With HSE06, we obtain for Al2TeO6 (P-31m) a unit cell volume (Z = 1) of 82.80 Å³. Calculations on ZrNiCuAl (P-6m2, No. 187) with MACE-MPA-0 (machine-learned potential) yield a unit cell volume (8 atoms) of 121.2 Å³ and a volume per atom of 15.15 Å³. With PET-MAD-S 1.6 (machine-learned potential), we obtain for BaPb3 (R-3m) a unit cell volume (hexagonal axes) of 1235 Å³ and a number of atoms in the cell of 36. Calculations on Co5O8 (Cmc21) with r²SCAN+U yield a unit cell volume of 483.6 Å³, a number of formula units Z of 4 and a volume per atom of 9.300 Å³. Calculations on In2V2Te5 (P63mc, No. 186) with r²SCAN+rVV10 yield a unit cell volume (Z = 6) of 1551 Å³. With PET-OMat-S (machine-learned potential), we obtain for Fe2Al (Cmmm, No. 65) a unit cell volume (6 atoms) of 74.90 Å³. With r²SCAN+rVV10, we obtain for K2TlGdI6 (R3) a unit cell volume (hexagonal axes) of 1372 Å³ and a number of formula units Z of 3. Calculations on SnCo3Ge2 (P6/mmm, No. 191) with MS0 yield a unit cell volume (6 atoms) of 84.19 Å³ and a volume per atom of 14.03 Å³. Calculations on CaCu5-type lanthanum pentanickel with r2SCAN yield a unit cell volume (Z = 1) of 83.88 Å³. Calculations on Cu3Al (P4/mmm, No. 123) with SevenNet-l3i5 (machine-learned potential) yield a unit cell volume of 49.82 Å³ and a number of formula units Z of 1. Calculations on Nb2Co3Ag (Ama2, No. 40) with PBEsol yield a unit cell volume of 326.1 Å³ and a number of atoms in the cell of 24. Calculations on Y3Sc2AlN6 (P3m1, No. 156) with PET-OMat-S (machine-learned potential) yield a unit cell volume of 151.1 Å³ and a number of formula units Z of 1. Calculations on Sr3ZrTi2O9 (P4/mmm, No. 123) with PBE yield a unit cell volume of 195.5 Å³, a number of atoms in the cell of 15 and a volume per atom of 13.03 Å³. With PBEsol, we obtain for Co4NiSi10 (I4/m, No. 87) a unit cell volume (30 atoms) of 376.0 Å³. With r²SCAN+rVV10, we obtain for Ni2GaAlS5 (C2/m, No. 12) a unit cell volume (36 atoms) of 599.4 Å³. With MACE-MPA-0 (machine-learned potential), we obtain for CoNiSi2 (P21, No. 4) a unit cell volume (8 atoms) of 87.36 Å³ and a volume per atom of 10.92 Å³. Calculations on La2Ru2Rh (Cmce, No. 64) with r²SCAN+rVV10 yield a unit cell volume (Z = 4) of 432.0 Å³. Calculations on Mg3MoW2Rh6 (Cmmm, No. 65) with r2SCAN yield a unit cell volume (Z = 2) of 353.9 Å³. Calculations on Mn2Fe5Pt (P4mm) with PBEsol yield a unit cell volume (Z = 1) of 93.34 Å³. Calculations on MgTiAuZn (F-43m, No. 216) with HSE06 yield a unit cell volume of 265.5 Å³ and a number of formula units Z of 4. With vdW-DF-cx, we obtain for SrCa3S4 (Cmmm, No. 65) a unit cell volume of 377.6 Å³, a number of formula units Z of 2 and a volume per atom of 23.60 Å³. With LAK, we obtain for Ca2Pb4Te2Se3S (Pmmm, No. 47) a unit cell volume of 379.0 Å³, a number of formula units Z of 1 and a volume per atom of 31.58 Å³. With r2SCAN, we obtain for BiCuCl4 (P21/c, No. 14) a unit cell volume of 665.0 Å³, a number of atoms in the cell of 24 and a volume per atom of 27.71 Å³. Calculations on Ag5Au6Ga (Cmmm, No. 65) with r2SCAN yield a unit cell volume of 414.0 Å³ and a number of atoms in the cell of 24.